Computed values

With HSEsol, we obtain for chalcopyrite CdSnP2 (biaxially strained by +1.5% in the (001) plane) a calculated band gap of 0.96 eV. When unstrained CdSnP2 (chalcopyrite, I-42d) is measured, the band gap is 1.17 eV (direct, lowest interband transition A).
Calculations on TlHgNpBr6 (space group P312) with HSE06 yield a calculated band gap of 1.82 eV.
Calculations on Sr3Al2MoO9 (space group P-3m1) with r2SCAN with spin–orbit coupling yield a undoped Seebeck coefficient (a, 900 K) of 69 μV/K and a undoped Seebeck coefficient (c, 900 K) of -232 μV/K.
With PBEsol, we obtain for YScCu2 (space group P4/mmm) an elastic constant C13 of 65.98 GPa, an elastic constant C33 of 135.7 GPa, an elastic constant C44 of 39.77 GPa, a Drude plasma energy (mean over directions) of 4.739 eV, a Drude plasma energy (in the basal plane) of 5.020 eV and a Drude plasma energy (along c) of 4.120 eV.
With r2SCAN+rVV10, we obtain for Fm-3m HfN(100) on P21/m ZrSe3(001) a shortest distance across of 2.75 Å and an interface dipole of -2.67 eV.
Calculations on TiSe2 (space group P63mc) with r2SCAN+rVV10 yield a colour CIELAB (L*) of 64, a colour CIELAB (a*) of 16, a colour CIELAB (b*) of 7 and a colour CIELAB (C*) of 17.
Calculations on Ti3MoCu3 (space group R3m) with r2SCAN yield a density of states within about 0.2 eV of the Fermi level of 0.844 states/eV per atom.
With HSE06 with spin–orbit coupling, we obtain for Hg2As3Br (space group C2/c) a undoped Seebeck coefficient with scattering by density of states (900 K) of -655 μV/K.
With r2SCAN, we obtain for ScRhPtIn (space group I-4m2) an absorption of a small sphere in water (400 to 700 nm) of 18 μm²/μm³ and an absorption of a small sphere in water (700 to 1350 nm) of 4.3 μm²/μm³.
With r2SCAN, we obtain for Sn3SiGe4 (space group Amm2) (+0.5% biaxial strain in the (100) plane) (remark: without LO-TO splitting) a top optical phonon of 340 cm⁻¹.
Calculations on Mg5ZnIn (space group P4/mmm) with r2SCAN yield a shear modulus of 23.0 GPa, a Young's modulus of 58.6 GPa, a Poisson ratio of 0.27, a density of 3.23 g/cm³, a hydrostatic bulk modulus of 43.1 GPa and a universal anisotropy index of 0.33.
With r2SCAN, we obtain for YScGa2 (space group Amm2) an interband ε2 (3 eV) of 10 and an interband ε2 (5 eV) of 10.
With r2SCAN, we obtain for SrLaMgRuO6 (space group Pc) a Neel temperature of 33 K, a mean field temperature of 64 K, a Curie Weiss temperature of -157 K, a magnon bandwidth of 15 meV and a fastest magnon speed of 9.5 km/s.
Calculations on Zn_S in Zn3BeS4 (space group I-42m) with DD-RSH-CAM yield a transition level above valence band (+2/+1) of 2.46 eV, a transition level below conduction band (+2/+1) of 2.22 eV, a transition level above valence band (+1/0) of 2.79 eV, a transition level below conduction band (+1/0) of 1.89 eV, a transition level above valence band (0/-1) of 3.43 eV and a transition level below conduction band (0/-1) of 1.25 eV.
Calculations on the (1 0 0) facet of Zr2CoCuSn2 (space group I-42d) with RPBE yield an adsorption energy of C by RPBE of 2.22 eV.
Calculations on O_i in high-pressure clinoenstatite (MgSiO3) with r2SCAN with HSE06 band edges yield a transition level above valence band (0/-1) of 2.88 eV, a transition level below conduction band (0/-1) of 3.76 eV, a transition level above valence band (-1/-2) of 3.00 eV and a transition level below conduction band (-1/-2) of 3.63 eV.
With r2SCAN, we obtain for the 119Sn Mössbauer spectrum of AgIn3Sn2S8 (space group R3m) a mean isomer shift against CaSnO3 or SnO2 of 2.49 mm/s.
With r2SCAN, we obtain for ScRuSn (space group I4/mmm) a bulk modulus of 93 GPa.
Calculations on NaAg3Br4 (space group I-42m) with r2SCAN+rVV10 yield a quadrupole coupling size (Br) of 78.8 MHz and a highest NQR line (Br) of 39.5 MHz.
Calculations on FeRuRh2 (space group I4/mmm) with r2SCAN yield an interband ε2 (3 eV) of 20 and an interband ε2 (5 eV) of 5.6.
Calculations on Sr4Nb2O9 (space group P63/m) with r2SCAN shifted to the HSE06 gap yield a refractive index at 589 nm (across c) of 1.97 and a refractive index at 589 nm (along c) of 1.87.
Calculations on quadruple perovskite TbCu3Fe4O12 with HSE06 (remark: 4f levels left out) yield a calculated band gap of 2.07 eV.
With LDA, we obtain for RhCoAl2 (space group Fm-3m) (remark: without LO-TO splitting) a top optical phonon of 357 cm⁻¹.
With r2SCAN, we obtain for Ca3Pt4Ga2 (space group C2/m) a states at the Fermi level per eV per atom of its element (Ca 3d) of 0.21, a states at the Fermi level per eV per atom of its element (Pt 5d) of 0.21, a states at the Fermi level per eV per atom of its element (Ga 4s) of 0.076 and a states at the Fermi level per eV per atom of its element (Ga 4p) of 0.66.